Simulation summary

At the r2SCAN+rVV10 level, K<sub>3</sub>Nd<sub>3</sub>P<sub>4</sub>S<sub>16</sub> (C2/c, no. 15) shows an electron density-of-states effective mass of 4.5 m0, an effective conduction band density of states (300 K) of 2.4e+20 cm^-3, an energy separation to the next conduction band of 0.00 eV, a m<sub>h</sub> of 8.7 m0, a hole density-of-states effective mass of 8.1 m0 and an effective DOS N<sub>v</sub> (T = 300 K) of 5.8e+20 cm^-3.